Calculated properties

r2SCAN+U predicts that Ca₂LaMoO₆ [P2₁/c, No. 14] has a quadrupole coupling size (La) of 67.4 MHz, a highest NQR line (La) of 13.9 MHz, a field gradient Vzz (Mo) of 4.90 ×10²¹ V/m², a field gradient's asymmetry (Mo) of 0.77, a quadrupole coupling size (Mo) of 2.61 MHz and a highest NQR line (Mo) of 0.716 MHz.
r²SCAN gives Na₃MnCr₃Se₈ [R-3m, No. 166] a quadrupole coupling size (Mn) of 6.89 MHz, a highest NQR line (Mn) of 2.07 MHz, a field gradient Vzz (Cr) of 0.83 ×10²¹ V/m², a field gradient's asymmetry (Cr) of 0.02, a quadrupole coupling size (Cr) of 2.99 MHz and a highest NQR line (Cr) of 1.50 MHz.
r²SCAN gives LaScMg2Ag4 [R-3m] a quadrupole coupling size (Sc) of 3.09 MHz, a highest NQR line (Sc) of 0.661 MHz, a field gradient Vzz (Mg) of 0.98 ×10²¹ V/m², a field gradient's asymmetry (Mg) of 0.00, a quadrupole coupling size (Mg) of 4.74 MHz and a highest NQR line (Mg) of 1.42 MHz.
r²SCAN predicts that Sr₂CuAu₃Al₄ [P-4m2, No. 115] has a quadrupole coupling size (Cu) of 5.94 MHz and a highest NQR line (Cu) of 2.97 MHz.
r2SCAN+rVV10 predicts that chromium antimony trisulfide [P2₁/m, No. 11] has a quadrupole coupling size (Sb) of 182 MHz and a highest NQR line (Sb) of 53.4 MHz.
r²SCAN predicts that SrNiPdAs₂ [P4/nmm, No. 129] has a quadrupole coupling size (Ni) of 3.56 MHz and a highest NQR line (Ni) of 1.78 MHz.
r²SCAN predicts that LaPdIn₅ [P4/mmm, No. 123] has a quadrupole coupling size (Pd) of 20.2 MHz and a highest NQR line (Pd) of 6.07 MHz.
r²SCAN predicts that Li₂PaUO₆ [R-3, No. 148] has a quadrupole coupling size (O) of 0.596 MHz and a highest NQR line (O) of 0.168 MHz.
r²SCAN gives LiGeSbO5 [C2/c] a quadrupole coupling size (Ge) of 12.9 MHz, a highest NQR line (Ge) of 2.07 MHz, a field gradient Vzz (Sb) of 3.55 ×10²¹ V/m², a field gradient's asymmetry (Sb) of 0.95, a quadrupole coupling size (Sb) of 46.6 MHz and a highest NQR line (Sb) of 12.4 MHz.
r2SCAN+U gives K₂NaCoF₆ [Immm, No. 71] a quadrupole coupling size (Na) of 0.293 MHz, a highest NQR line (Na) of 0.147 MHz, a field gradient Vzz (Co) of 23.7 ×10²¹ V/m², a field gradient's asymmetry (Co) of 0.08, a quadrupole coupling size (Co) of 240 MHz and a highest NQR line (Co) of 51.4 MHz.
r2SCAN+rVV10 gives KIn2I3 [I4/mmm] a quadrupole coupling size (In) of 10.5 MHz and a highest NQR line (In) of 1.75 MHz.
r²SCAN gives HfZr2C3 [P-3m1] a quadrupole coupling size (Zr) of 0.389 MHz and a highest NQR line (Zr) of 0.117 MHz.
r²SCAN predicts that Mg₂RuAl [P4mm, No. 99] has a quadrupole coupling size (Al) of 7.00 MHz and a highest NQR line (Al) of 2.10 MHz.
r²SCAN gives TaNiRh₂ [P4/mmm, No. 123] a quadrupole coupling size (Ni) of 5.05 MHz, a highest NQR line (Ni) of 2.53 MHz, a field gradient Vzz (Rh) of -5.33 ×10²¹ V/m² and a field gradient's asymmetry (Rh) of 0.99.
r2SCAN+rVV10 predicts that SbOF3 [Imma] has a quadrupole coupling size (O) of 8.97 MHz and a highest NQR line (O) of 2.44 MHz.
r²SCAN gives Hf2Rh3In2 [R-3m] a quadrupole coupling size (In) of 166 MHz and a highest NQR line (In) of 27.7 MHz.
r²SCAN gives Pd8InGe2 [C2/m] a quadrupole coupling size (Ge) of 28.3 MHz and a highest NQR line (Ge) of 4.70 MHz.
r²SCAN predicts that HfZrPt [P4/mmm, No. 123] has a quadrupole coupling size (Zr) of 17.9 MHz and a highest NQR line (Zr) of 5.37 MHz.
r2SCAN+rVV10 gives K₂Ag₂TiTe₄ [C222, No. 21] a quadrupole coupling size (Ti) of 5.13 MHz, a highest NQR line (Ti) of 1.09 MHz, a field gradient Vzz (Te) of 12.6 ×10²¹ V/m² and a field gradient's asymmetry (Te) of 0.86.
r2SCAN+U gives LiCaPuF₈ [C2, No. 5] a quadrupole coupling size (Ca) of 1.73 MHz and a highest NQR line (Ca) of 0.370 MHz.
r2SCAN+rVV10 gives Rb2Ca2SbP [P4mm] a quadrupole coupling size (Sb) of 94.8 MHz, a highest NQR line (Sb) of 28.4 MHz, a field gradient Vzz (P) of 0.94 ×10²¹ V/m² and a field gradient's asymmetry (P) of 0.00.
r²SCAN gives MgCoGa₃ [Pnma, No. 62] a quadrupole coupling size (Co) of 15.2 MHz and a highest NQR line (Co) of 3.04 MHz.
r²SCAN gives Ba2Cu2AsP [P-6m2] a quadrupole coupling size (As) of 44.2 MHz, a highest NQR line (As) of 22.1 MHz, a field gradient Vzz (P) of -3.61 ×10²¹ V/m² and a field gradient's asymmetry (P) of 0.00.
r2SCAN+rVV10 predicts that C15H10ClNO2 [P-1] has a quadrupole coupling size (Cl) of 67.4 MHz and a highest NQR line (Cl) of 33.9 MHz.
r2SCAN+rVV10 gives LaCuTe₂ [P2₁/c, No. 14] a quadrupole coupling size (Cu) of 3.65 MHz and a highest NQR line (Cu) of 2.08 MHz.
r²SCAN gives Nb₂VAlB₈ [P6/mmm, No. 191] a quadrupole coupling size (V) of 2.41 MHz, a highest NQR line (V) of 0.517 MHz, a field gradient Vzz (Al) of 0.83 ×10²¹ V/m², a field gradient's asymmetry (Al) of 0.00, a quadrupole coupling size (Al) of 2.94 MHz and a highest NQR line (Al) of 0.883 MHz.
r²SCAN gives Ni₅Zn₂Al [I4/mmm, No. 139] a quadrupole coupling size (Al) of 0.336 MHz and a highest NQR line (Al) of 0.101 MHz.
r²SCAN predicts that MgNi₆Al₈ [R-3, No. 148] has a quadrupole coupling size (Ni) of 4.72 MHz and a highest NQR line (Ni) of 2.69 MHz.
r²SCAN predicts that CuAl [P2₁3, No. 198] has a quadrupole coupling size (Al) of 4.11 MHz and a highest NQR line (Al) of 1.23 MHz.
r2SCAN+rVV10 predicts that Ba₂CaPd₃Sb₄ [P-4m2, No. 115] has a quadrupole coupling size (Ca) of 0.088 MHz and a highest NQR line (Ca) of 0.019 MHz.
r²SCAN predicts that BaPdCuSn2 [P4/nmm] has a quadrupole coupling size (Pd) of 27.5 MHz, a highest NQR line (Pd) of 8.24 MHz, a field gradient Vzz (Cu) of 0.22 ×10²¹ V/m², a field gradient's asymmetry (Cu) of 0.00, a quadrupole coupling size (Cu) of 1.15 MHz and a highest NQR line (Cu) of 0.577 MHz.
r²SCAN gives NiCuAl [Cmcm, No. 63] a quadrupole coupling size (Cu) of 4.80 MHz, a highest NQR line (Cu) of 2.45 MHz, a field gradient Vzz (Al) of 0.50 ×10²¹ V/m², a field gradient's asymmetry (Al) of 0.56, a quadrupole coupling size (Al) of 1.79 MHz and a highest NQR line (Al) of 0.508 MHz.